First-principles data

| Crystal | Space group | Theory | Result |
|---|---|---|---|
| Lu₂Sc₃AgSe₈ | No. 160 | BEEF-vdW | unit cell volume (hexagonal axes) 1145 Å³; number of atoms in the cell 42 |
| TaNbP2 | Imm2 | PET-OMat-S (machine-learned potential) | unit cell volume 128.6 Å³; number of formula units Z 2 |